TiRuTeO7 (#31) by r2SCAN+rVV10 -> largest atom-resolved magnetic moment 0.98 μB, spontaneous magnetization 0.00 T, spin polarization ratio at the Fermi energy (absolute value) 0.00 %, energy gain of the FM state over the most stable alternative spin configuration -18 meV per magnetic atom